PBE+U predicts that La5Re3NiO16 (P-1) has a unit-cell volume of 328.5 Å³ and a number of formula units Z of 1.
r2SCAN+rVV10 predicts that RbLaMgS3 (Cmcm) has a unit-cell volume of 693.6 Å³ and a number of formula units Z of 4.
MACE-MPA-0 (machine-learned potential) predicts that CdSnAs2 (R-3m) has a unit-cell volume (hexagonal axes) of 278.6 Å³, a number of atoms in the cell of 12 and a volume per atom of 23.22 Å³.
rev-vdW-DF2 gives KAu (potassium auride) (Pm-3m, no. 221) a unit-cell volume (2 atoms) of 59.98 Å³.